Computed values

With HSE06 with spin–orbit coupling, we obtain for AlAs0.4375Sb0.5625/AlAs0.6875Sb0.3125 on InP(001) a conduction band lineup (AlAs₀.₆₈₇₅Sb₀.₃₁₂₅ measured from AlAs₀.₄₃₇₅Sb₀.₅₆₂₅) of -0.126 eV, a valence band lineup (AlAs₀.₄₃₇₅Sb₀.₅₆₂₅ measured from AlAs₀.₆₈₇₅Sb₀.₃₁₂₅) of 0.169 eV, a calculated band gap of AlAs₀.₄₃₇₅Sb₀.₅₆₂₅ of 1.480 eV and a calculated band gap of AlAs₀.₆₈₇₅Sb₀.₃₁₂₅ of 1.523 eV.

Calculations on AlP0.9375Sb0.0625/In0.125Ga0.875P on GaAs(001) with HSE06 with spin–orbit coupling yield a conduction band lineup (In₀.₁₂₅Ga₀.₈₇₅P measured from AlP₀.₉₃₇₅Sb₀.₀₆₂₅) of 0.400 eV, a valence band lineup (AlP₀.₉₃₇₅Sb₀.₀₆₂₅ measured from In₀.₁₂₅Ga₀.₈₇₅P) of -0.327 eV, a calculated band gap of AlP₀.₉₃₇₅Sb₀.₀₆₂₅ of 1.674 eV and a calculated band gap of In₀.₁₂₅Ga₀.₈₇₅P of 1.747 eV.